First-principles data

Within PBEsol, HfWO₅ in Pm is found to have a conventional cell volume of 95.25 Å³, a number of formula units Z of 1 and a volume per atom of 13.61 Å³.
Within PET-OMat-S (machine-learned potential), Hf₂MnRu in Fm3̄m is found to have a conventional cell volume of 263.7 Å³ and a number of formula units Z of 4.